First-principles data

Q: What does r2SCAN + SOC give for C₁₈H₁₀Cl₂O₂ in P1̄, No. 2?
A: The valence-band spin-splitting energy is 0.00 meV, the valence-band spin-splitting coefficient α is 0.00 eV Å, the conduction-band spin splitting is 0.00 meV and the CB spin-splitting coefficient α is 0.00 eV Å.

Q: What does r2SCAN + SOC give for Rb2KLuCl6 in Fm-3m?
A: The valence-band spin-splitting energy is 0.00 meV, the valence-band spin-splitting coefficient α is 0.00 eV Å, the conduction-band spin splitting is 0.00 meV and the CB spin-splitting coefficient α is 0.00 eV Å.

Q: What does r2SCAN + SOC give for Rb3Au3As2 in R-3m?
A: The valence-band spin-splitting energy is 0.00 meV, the valence-band spin-splitting coefficient α is 0.00 eV Å, the conduction-band spin splitting is 0.00 meV and the CB spin-splitting coefficient α is 0.00 eV Å.

Q: What does r2SCAN + SOC give for strontium amide in I4₁/amd, No. 141?
A: The valence-band spin-splitting energy is 0.00 meV, the valence-band spin-splitting coefficient α is 0.00 eV Å, the conduction-band spin splitting is 0.00 meV and the CB spin-splitting coefficient α is 0.00 eV Å.